## ZrSn2F8 (space group C2/m)
r2SCAN+rVV10 results
volume of the unit cell: 367.8 Å³
number of atoms in the cell: 22

## PbSiGe6 (space group I-4)
LDA results
cell volume V: 369.9 Å³
number of atoms in the cell: 16

## ScIn2AlO6 (space group Cm)
MACE-MPA-0 (machine-learned potential) results
remark: doubtful: it relaxed to a cell whose proportions differ from the given one's by over 8%
volume of the conventional unit cell (Z = 2): 259.7 Å³
volume per atom: 12.99 Å³

## NaPtAsSeS (space group P21)
rev-vdW-DF2 results
unit cell volume: 232.6 Å³
number of atoms in the cell: 10

## Hg2Zn5S5Se2 (space group R3m)
Stillinger-Weber (force field) results
unit cell volume (hexagonal axes): 930.2 Å³
number of formula units Z: 3

## GdAu (space group Cmcm)
r2SCAN results
unit cell volume (8 atoms): 195.8 Å³
volume per atom: 24.47 Å³

## Cu2PdBr4 (space group P4/mcc)
r2SCAN+rVV10 results
volume of the unit cell (Z = 2): 335.0 Å³
volume per atom: 23.93 Å³

## Li2TeCl6 (space group P-31m)
r2SCAN+D4 results
unit cell volume: 211.3 Å³
number of formula units Z: 1

## stannite Cu2CdSnSe4 (space group I-42m)
r2SCAN+D3(BJ)+SOC results
unit-cell volume: 385.9 Å³
number of formula units Z: 2
volume per atom: 24.12 Å³

## UPd2Pb2 (space group I4/mmm)
MACE-MPA-0 (machine-learned potential) results
remark: doubtful: it relaxed to a cell whose proportions differ from the given one's by over 8%
unit-cell volume (10 atoms): 237.7 Å³

## ZrNb2N2 (space group R-3m)
r2SCAN results
unit cell volume (hexagonal axes): 195.4 Å³
number of formula units Z: 3
volume per atom: 13.03 Å³

## monoclinic HfO2 (space group P21/c)
PET-MAD (a learned potential that was trained on r2SCAN), at its own relaxed structure and not DFT's results
volume of the conventional unit cell: 138.8 Å³
number of atoms in the cell: 12
volume per atom: 11.57 Å³